Simulation summary

According to r2SCAN meta-GGA, Na$_4$MgGa$_{10}$Ge(N$_3$)$_4$N$_{12}$ (Cmc2$_1$) has a magnetic moment of 0.00 μB/formula unit.
According to r2SCAN meta-GGA, intermetallic ThRuSn (Pnma) has a net magnetic moment of 0.00 μB per formula unit.
According to r²SCAN+rVV10, Cs$_2$USbS$_6$ (R-3m) has a total magnetic moment of 0.00 μB/formula unit.
According to r2SCAN meta-GGA, LaVO$_4$ (lanthanum vanadium oxide) (P2$_1$/c) has a magnetic moment per formula unit of 0.00 μB.
According to r2SCAN meta-GGA, Sn(PO4)(OH)·H2O (P-1) has a net magnetic moment of 0.00 μB/formula unit.
According to GGA-PBE, CoSe (cobalt selenide) (Cmcm) has a net moment of 0.00 μB/formula unit.
According to r²SCAN+U, Cs$_2$NpO$_2$Cl$_4$ (C2/m) has a magnetic moment of 1.00 μB per formula unit.
At the r2SCAN meta-GGA level, Mn$_2$Co$_4$AlSi (manganese cobalt aluminum silicide) (R-3m) shows a net magnetic moment per f.u. of 9.02 μB.
At the r²SCAN+U level, Li2MgCo3O8 (C2/m) (remark: the magnetic order is undecided) shows a total spin moment of 1.00 μB/formula unit.
According to r2SCAN meta-GGA, intermetallic Co$_4$NiPt (P-6) has a magnetic moment per formula unit of 8.56 μB.
At the RPBE level, FeB (iron boride) (Pnma) shows a magnetic moment of 1.14 μB per formula unit.
At the HSEsol level, NaBeP (P4/nmm) shows a total magnetic moment per formula unit of 0.00 μB.
According to r2SCAN meta-GGA, LiMn$_2$SbTe (P4mm) has a total spin moment of 0.00 μB per formula unit.
According to HSE06 hybrid DFT, Sr$_2$MgRhO$_6$ (strontium magnesium rhodium oxide) (I4/m) has a total magnetic moment per formula unit of 0.00 μB.
At the r2SCAN meta-GGA level, SbIO$_6$ (R-3) shows a magnetic moment of 0.00 μB/formula unit.
According to r²SCAN+rVV10, C14H6Ag2N2O10U (P-1) has a magnetic moment of 0.00 μB per formula unit.
At the r²SCAN+rVV10 level, CoHf$_6$N$_4$ (cobalt hafnium nitride) (Cmcm) shows a net magnetic moment of 0.00 μB/formula unit.
At the r²SCAN+rVV10 level, C$_2$SO$_4$F$_4$ (P2$_1$/c) shows a net magnetic moment of 0.00 μB/formula unit.
At the GGA-PBEsol level, Ti7FeCo5 (Cm) shows a magnetic moment of 0.29 μB/formula unit.
According to r²SCAN+rVV10, Ta$_8$HgSe (tantalum mercury selenide) (P4/nmm) has a net moment per formula unit of 0.00 μB.
At the r2SCAN meta-GGA level, Mg$_2$VN$_2$F (P6$_3$/mmc) shows a magnetic moment per formula unit of 0.00 μB.
According to GGA-PBEsol, intermetallic Co$_2$Pt$_3$Ni$_2$ (R3m) (remark: another spin order may be lower) has a net magnetic moment of 5.74 μB/formula unit.
At the GGA-PBEsol level, Cr$_2$GaC (chromium gallium carbide) (R-3m) (remark: other calculations of this phase find no net moment) shows a magnetic moment per formula unit of 1.50 μB.
According to r2SCAN meta-GGA, YPd2In (P63/mmc) has a magnetic moment per formula unit of 0.00 μB.
At the r2SCAN meta-GGA level, Zn$_3$Ga$_2$Te$_6$ (zinc gallium telluride) (C2) shows a total magnetic moment of 0.00 μB/formula unit.
According to GGA-PBEsol, intermetallic Pt$_3$Ni$_5$ (I-4m2) (remark: another spin order may be lower) has a magnetic moment of 4.63 μB per formula unit.
At the GGA-PBE level, the Ce-Co-Os compound CeCo11Os (Imm2, no. 44) shows a magnetic moment of 16.76 μB/formula unit.
At the r2SCAN meta-GGA level, Ba$_2$Pd$_8$As (barium palladium arsenide) (Amm2) shows a magnetic moment of 0.00 μB/formula unit.
At the r2SCAN meta-GGA level, Zr4Cr4Si7 (I4/mmm) shows a net magnetic moment of 0.00 μB per formula unit.
According to r²SCAN+rVV10, intermetallic Cs$_2$Na (P6$_3$/mmc) has a net moment per formula unit of 0.07 μB.
According to DFT-LDA, VSnS$_3$Se (P2$_1$/m) has a total spin moment of 0.42 μB per formula unit.
According to r2SCAN meta-GGA, Li$_5$Ni$_2$NbO$_8$ (lithium nickel niobium oxide) (P2) has a magnetic moment of 0.00 μB per formula unit.